Calculated properties

WC run on AmO2 (P42/mnm) (remark: another spin order may be lower) finished: magnetic moment = 5.00 μB/formula unit
r²SCAN run on AgPdAsO6 (P-31c, No. 163) finished: total magnetic moment per formula unit = 0.00 μB
MS0 run on Pb2FeNbO6 (Fm-3m) (remark: not the ground state) finished: net magnetic moment = 1.0 μB per formula unit
r²SCAN run on NbZnAl2 (I-4m2) finished: magnetic moment = 0.00 μB/formula unit
PBE+U run on GdCr6Ga6 (Immm, No. 71) (remark: another spin order may be lower) finished: magnetic moment = 6.77 μB/formula unit
HSE run on Ca3FeRuS8 (R3m) (remark: another spin order may be lower) finished: total spin moment = 4.00 μB/formula unit
r2SCAN+U run on Cr3(BO3)2 (C2/m, No. 12) finished: total magnetic moment = 0.00 μB per formula unit
r2SCAN+rVV10 run on RbRu3O5N (P21/m, No. 11) finished: total spin moment = 0.00 μB per formula unit
GGA-PBEsol run on MnS (manganese(II) sulfide) (P42/mnm, No. 136) finished: magnetic moment = 0.00 μB/formula unit
r2SCAN+rVV10 run on Sc3ZrCu2 (P4/mmm) finished: magnetic moment = 0.00 μB/formula unit
r2SCAN+rVV10 run on WFeSi (F-43m) finished: net moment m per formula unit = 0.00 Bohr magnetons
optB86b-vdW run on PdFe (C2/m, No. 12) finished: total spin moment = 3.16 μB per formula unit
r²SCAN run on Cs2TlBiF6 (I4/m, No. 87) finished: net moment = 0.00 μB/formula unit
HSE run on LiSr2AlO4 (I-4) finished: total spin moment = 0.00 μB per formula unit
r²SCAN run on Na6Pb3P4S16 (R3m) finished: magnetic moment = 0.00 μB per formula unit
r²SCAN run on LiGaGe2N4 (P21, No. 4) finished: total magnetic moment = 0.00 μB per formula unit